Calculated properties

DFT-HSE06 gives Pt4CoAl5 in P4/mmm (remark: another spin order may be lower) a total spin moment per formula unit of 1.30 μB.